r2SCAN run on Ba2SnTcO6 (barium tin technetium oxide) (Fm-3m, no. 225) finished: calculated density = 7.12 g cm⁻³, energy relative to the most stable decomposition products = 36 meV/atom, cohesion energy = 5.47 eV/atom
r2SCAN+U run on sodium cobalt orthosilicate (I-4, no. 82) finished: calculated density = 3.30 g cm⁻³